Calculated properties

When Lu₂Ga (space group I4/mmm) is calculated with PBEsol+SOC, the DOS within ~0.2 eV of EF is 0.723 states/eV per atom and the mean Fermi velocity ⟨vF⟩ is 3.340 10⁵ m/s. When FeCr₂Se₄ (space group C2/m) is calculated with PBEsol+SOC, the DOS within ~0.2 eV of EF is 0.815 states/eV per atom, the highest spin magnetic moment among all atomic sites is 2.993 μB and the maximum absolute site-resolved orbital moment m_orb is 0.130 μB. When it is measured, the ordered moment is 3.4 μB (monoclinic, for Fe, neutron diffraction). When La4Ga4SeS (space group C2/m) is calculated with HSE06, the DOS within ~0.2 eV of EF is 0.276 states/eV per atom. When YHfCu₄ (space group P4/mmm) is calculated with r2SCAN, the DOS within ~0.2 eV of EF is 0.388 states/eV per atom. When La2Ir3Pd4 (space group Fmmm) is calculated with HSE06, the DOS within ~0.2 eV of EF is 0.353 states/eV per atom. When Hf2S2SeTe (space group Cm) is calculated with rev-vdW-DF2, the DOS within ~0.2 eV of EF is 0.100 states/eV per atom. When Hf₆Sn₂As (space group P-62m) is calculated with r²SCAN+SOC, the DOS within ~0.2 eV of EF is 0.382 states/eV per atom. We ran r2SCAN on ScNbV4 (space group F-43m) (remark: doubtful: the average over energy may be far from the value at the Fermi level itself, and can even change the other way) and found that its DOS within ~0.2 eV of EF is 2.161 states/eV per atom. When Zr6IrSb2 (space group P-62m) is calculated with vdW-DF-cx, the DOS within ~0.2 eV of EF is 0.802 states/eV per atom. When ordered W₀.₅Mo₀.₅ (space group Fd-3m) is calculated with rev-vdW-DF2 (remark: doubtful), the DOS within ~0.2 eV of EF is 0.546 states/eV per atom and the mean Fermi velocity ⟨vF⟩ is 4.792 10⁵ m/s. We ran r2SCAN on Fe₂AlSi (space group P4/mmm) (-2.4% (100) biaxial strain) and found that its DOS within ~0.2 eV of EF is 0.771 states/eV per atom, its mean Fermi velocity ⟨vF⟩ is 2.971 10⁵ m/s, its strain energy per atom is 16.89 meV/atom and its average in-plane stress (σxx + σyy)/2 (tensile > 0) is -10.85 GPa. When MgHf₂Pd₃ (space group P4/mmm) is calculated with LDA, the DOS within ~0.2 eV of EF is 0.713 states/eV per atom. When NbAu (space group P4/mmm) is calculated with MS2, the DOS within ~0.2 eV of EF is 0.797 states/eV per atom and the mean Fermi velocity ⟨vF⟩ is 5.522 10⁵ m/s. When MoPt2Se4Te2 (space group P-3m1) is calculated with r²SCAN+SOC (remark: doubtful: the run may have ended in a false, metastable or unconverged electronic or spin state), the DOS within ~0.2 eV of EF is 0.479 states/eV per atom, the highest spin magnetic moment among all atomic sites is 0.093 μB and the maximum absolute site-resolved orbital moment m_orb is 0.012 μB. When SnGe (space group P-3m1) is calculated with LDA, the DOS within ~0.2 eV of EF is 0.232 states/eV per atom and the mean Fermi velocity ⟨vF⟩ is 4.645 10⁵ m/s. We ran MS0 on TiVCo₂Bi₂ (space group P-4m2) (using the TiVCo₂Sb₂ cell parameters) and found that its DOS within ~0.2 eV of EF is 0.526 states/eV per atom, its spin polarization near the Fermi level is 95.32 % and its highest spin magnetic moment among all atomic sites is 1.492 μB.